compound & symmetry & measured & method & MLIP harmonic C$_V$(298 K) [J/(mol K)] \\
\hline
As2O5 & C2/c & As2O5 (orthorhombic, P212121): heat capacity 116.5 J/(mol K) (298.15 K) & a learned potential, harmonic, at constant volume, without any electrons' part, on a structure that the potential relaxed and DFT didn't & 115.5 \\
MoON & I41md & - & a learned potential, harmonic, at constant volume, without any electrons' part, on a structure that the potential relaxed and DFT didn't & 54.6 \\
NiGeWO$_6$ & No. 60 & - & PET-OMat, harmonic, at constant volume, on a structure that the potential relaxed and DFT didn't & 165.6 \\
strontium zinc oxide SrZn$_2$O$_3$ & No. 36 & - & a learned potential, harmonic, at constant volume, without any electrons' part, on a structure that the potential relaxed and DFT didn't & 122.4 \\
aluminum hafnium nitride Al$_8$Hf$_3$N$_{12}$ & No. 157 & - & a learned potential, harmonic, at constant volume, without any electrons' part, on a structure that the potential relaxed and DFT didn't & 375 \\
Hf$_2$SiN$_4$ & No. 62 & - & PET-MAD, harmonic, at constant volume, on a structure that the potential relaxed and DFT didn't & 119.7 \\
GaAlTiO5 & Amm2 & - & a learned potential, harmonic, at constant volume, without any electrons' part, on a structure that the potential relaxed and DFT didn't & 140.0 \\
TaN & P-62m & heat capacity 41 J/(mol K) (ε, hexagonal) & a learned potential, harmonic, at constant volume, without any electrons' part, on a structure that the potential relaxed and DFT didn't & 35.4 \\
magnesium ruthenium selenide MgRu$_2$Se$_5$ & No. 31 & - & PET-MAD, harmonic, at constant volume, on a structure that the potential relaxed and DFT didn't & 184.8 \\
Li4FeSi2O7 & Cc & - & a learned potential, harmonic, at constant volume, on a structure that the potential relaxed and DFT didn't & 232 \\
In$_2$AsTe & No. 166 & - & a learned potential, harmonic, at constant volume, without any electrons' part, on a structure that the potential relaxed and DFT didn't & 97.6 \\
Mg$_3$NTe$_2$ & No. 129 & - & PET-MAD, harmonic, at constant volume, on a structure that the potential relaxed and DFT didn't & 134.4 \\
ZnGeO2 & Pca21 & - & PET-MAD, harmonic, at constant volume, on a structure that the potential relaxed and DFT didn't & 79.2 \\
Na$_2$W$_2$O$_7$ (sodium ditungstate) & No. 46 & Na2W2O7 (Cmce): heat capacity 51.36 cal/(mol K) (298 K) & a learned potential, harmonic, at constant volume, without any electrons' part, on a structure that the potential relaxed and DFT didn't & 209 \\
nickel cobalt molybdenum sulfide NiCoMoS$_4$ & No. 122 & - & PET-OMat, harmonic, at constant volume, on a structure that the potential relaxed and DFT didn't & 151.9 \\
hafnium nickel silicide Hf$_3$Ni$_2$Si$_3$ & No. 63 & - & a learned potential, harmonic, at constant volume, without any electrons' part, on a structure that the potential relaxed and DFT didn't & 178.4 \\